With r²SCAN, we obtain for intermetallic RuZnGa₂ (space group Fm3̄m) a net magnetic moment of 0.00 μB per formula unit.